PBEsol+DMFT run on Mo3Co (Pm-3n) finished: electronic specific heat coefficient = 19.392 mJ/(mol K²)
r²SCAN+rVV10 run on In₂GeSe (I4̄2d) finished: volume V at T = 300 K = 29.39 Å^3/atom, density at 300 K = 5.39 g/cc, B_static = 50 GPa, inverse compressibility at 0 K = 50 GPa, inverse compressibility at 300 K = 49 GPa, Cp(300 K) = 96.0 J/(mol K)